C9H6CrO3 [P21/m], C vacancy, site 4f at 0.11 0.12 0.74, in equilibrium with the phases into which the crystal would decompose by r2SCAN+rVV10 with HSE06 band edges (remark: further charges may be stable) -> formation energy with Fermi level in mid gap 0.83 eV